Computed values

Task: estimate the HSE06 hybrid DFT result for BaSiCl6 (space group Fm-3m).
Answer: CBM effective mass 0.55 m_e